Computed values

According to PBEsol, monoclinic CdHgBi$_2$As$_2$ (Pm) has a conventional cell volume of 155.4 Å³, a number of atoms in the cell of 6 and a volume per atom of 25.90 Å³. At the r²SCAN level, rhombohedral Ti$_2$V$_5$C$_4$N$_3$ (R-3m) shows a conventional cell volume (hexagonal axes) of 380.1 Å³ and a number of atoms in the cell of 42. At the PBEsol level, L12 Ni$_3$Pd shows a conventional cell volume (4 atoms) of 46.15 Å³. At the HSE06 level, tetragonal RuNiGe$_2$ (P4/mmm) shows a conventional cell volume (4 atoms) of 51.84 Å³. According to SCAN+rVV10, AgCuSi (F-43m) has a conventional cell volume of 186.1 Å³, a number of atoms in the cell of 12 and a volume per atom of 15.50 Å³. According to r²SCAN+rVV10, monoclinic AuGaHfO$_3$ (P2$_1$/c) has a conventional cell volume (Z = 4) of 300.2 Å³. At the WC level, tetragonal Al$_2$CTe (I-42d) shows a conventional cell volume (16 atoms) of 296.6 Å³. According to PET-OMAD-S (machine-learned potential), tetragonal PtF$_4$ (platinum tetrafluoride) (I4$_1$md) has a conventional cell volume (Z = 4) of 261.9 Å³. At the r²SCAN+rVV10 level, Cs2Ge2SiO7 (P1) shows a conventional cell volume (Z = 1) of 219.1 Å³. At the r²SCAN level, tetragonal Li$_2$BaCaH$_6$ (P4/mmm) shows a conventional cell volume (10 atoms) of 111.6 Å³. At the MACE-MPA-0 (machine-learned potential) level, trigonal MoAlGe (P3$_2$12) shows a conventional cell volume (Z = 3) of 137.0 Å³. At the MACE-MPA-0 (machine-learned potential) level, Sr3Ca2Bi2O2 (P-4m2) shows a conventional cell volume (Z = 1) of 249.7 Å³.